Ta6Mo5Pt (Immm) | isotropic Eliashberg theory in r2SCAN | superconducting critical temperature Tc (isotropic Migdal–Eliashberg, r2SCAN): 0.0 K